When RbK2AlSb2 (space group Ibam, No. 72) is calculated with r2SCAN+rVV10, the hole effective mass along c is 0.58 m0 and the hole effective mass along a is 0.88 m0.

When FrAuCl4 (space group C2/c, No. 15) is calculated with r2SCAN+rVV10, the hole effective mass at 10° from the a* axis is 1.3 m0, the hole effective mass along b is 8.5 m0 and the effective mass of holes at 10° to the c-axis is 8.6 m0.

When V4(P4O13)(PO4)(P2O7) (space group P-1, No. 2) is calculated with r2SCAN+U, the hole effective mass at 9° from the a* axis is 28 m0.

When C9H9N5O3 (space group Cc) is calculated with r2SCAN+rVV10, the m_h* along [10−1] is 3.5 m0 and the hole effective mass along a direction 5° from [101] is 21 m0.

We ran r2SCAN+rVV10 on Tl3Tm3NpS8 (space group R-3m, No. 166) and found that its hole effective mass in the ab plane is 0.75 m0 and its hole effective mass along c is 0.22 m0.

When CrO3 (space group P21/c, No. 14) is calculated with r2SCAN+rVV10, the m_h* along [101] is 9.6 m0, the hole effective mass along a direction 15° from [10−1] is 16 m0 and the hole effective mass along b is 25 m0.

When Cs2Pb(SeO3)2 (space group R-3m, No. 166) is calculated with r²SCAN, the hole effective mass in the ab plane is 2.4 m0 and the hole effective mass along c is 35 m0.

We ran r²SCAN on scheelite-type CaMoO4 (space group I41/a, No. 88) and found that its hole effective mass in the ab plane is 2.2 m0 and its hole effective mass along c is 17 m0.

We ran r²SCAN on KCu2VSe4 (space group Ama2, No. 40) and found that its hole effective mass along a is 0.87 m0, its hole effective mass along c is 1.1 m0 and its hole effective mass along b is 1.9 m0.

We ran r2SCAN+rVV10 on CuSe6Cl2 (space group P-1) and found that its hole mass 2° off the a-axis is 2.5 m0, its effective mass of holes at 14° to the c-axis is 4.4 m0 and its effective hole mass at 14 degrees from the direction perpendicular to the a–c plane is 6.1 m0.

When Tl2BaNb2O7 (space group C2/m, No. 12) is calculated with r2SCAN+rVV10, the hole mass 5° off the a-axis is 0.92 m0, the hole effective mass along b is 1.2 m0 and the effective mass of holes at 5° to the ab-plane normal is 1.4 m0.

We ran r2SCAN+rVV10 on YZnInTe3 (space group Cmcm, No. 63) and found that its hole effective mass along b is 0.34 m0, its hole effective mass along a is 0.40 m0 and its hole effective mass along c is 0.87 m0.

When ScAsO4 (space group Cmcm) is calculated with r²SCAN, the hole effective mass along a is 1.2 m0, the hole effective mass along b is 4.4 m0 and the hole effective mass along c is 9.8 m0.

When MgRu2O6 (space group P42/mnm) is calculated with r²SCAN, the hole effective mass in the ab plane is 1.5 m0 and the hole effective mass along c is 29 m0.

We ran r2SCAN+rVV10 on RbK3Np2Se6 (space group C2/m) and found that its hole effective mass along b is 0.80 m0, its effective mass of holes at 6° to the c-axis is 3.6 m0 and its hole effective mass at 6° from the a* axis is 13 m0.

We ran r2SCAN+rVV10 on AgTcH2F8 (space group P-1, No. 2) and found that its hole effective mass along c is 1.8 m0, its hole effective mass along a direction 13° from [110] is 9.8 m0 and its hole effective mass along a direction 10° from [1−10] is 20 m0.

When BeSnCl4 (space group Pmn21, No. 31) is calculated with r2SCAN+rVV10, the hole effective mass along b is 0.60 m0, the hole effective mass along c is 1.3 m0 and the hole effective mass along a is 2.1 m0.

We ran r2SCAN+rVV10 on ZnGaAlTeSe3 (space group P1) and found that its hole effective mass along a direction 6° from [11−1] is 0.23 m0, its hole effective mass along a direction 10° from [111] is 1.7 m0 and its hole effective mass along a direction 9° from [1−10] is 3.5 m0.

When Bi2Cu2O2TeSe (space group P4mm, No. 99) is calculated with r²SCAN, the hole effective mass in the ab plane is 0.39 m0 and the hole effective mass along c is 6.7 m0.

We ran r²SCAN on Cu2ZnF6 (space group Pnnm, No. 58) and found that its hole effective mass along b is 5.7 m0 and its hole effective mass along a is 11 m0.

When C12H32Cl2CuN4O8 (space group P-1, No. 2) is calculated with r2SCAN+rVV10, the effective mass of holes at 16° to the ab-plane normal is 17 m0.

We ran r²SCAN on SrPuO3 (space group Imma) and found that its hole effective mass along b is 1.7 m0 and its hole effective mass along c is 49 m0.

We ran r²SCAN on K2Hg(NO3)2 (space group C2/m, No. 12) and found that its hole effective mass along b is 1.2 m0, its effective mass of holes at 6° to the c-axis is 12 m0 and its hole effective mass at 6° from the a* axis is 50 m0.

We ran r2SCAN+rVV10 on Cd2PoSe (space group P-4m2, No. 115) and found that its hole effective mass in the ab plane is 0.40 m0 and its hole effective mass along c is 0.75 m0.